DFT results

Task: estimate the r2SCAN result for RbCrSe2 (C2/c, monoclinic).
Answer: total spin moment 0.00 μB per formula unit

Task: estimate the r2SCAN result for Mg2PdIn2 (P4/mmm).
Answer: total spin moment 0.00 μB per formula unit